First-principles data

Calculations on Ti3Mo2Zn (space group P4/mmm) with r2SCAN meta-GGA yield a unit cell volume of 94.44 Å³ and a number of atoms in the cell of 6.